Task: estimate the r²SCAN result for Zr2B2N [P-6m2, #187].
Answer: unit cell volume 55.85 Å³ and number of atoms in the cell 5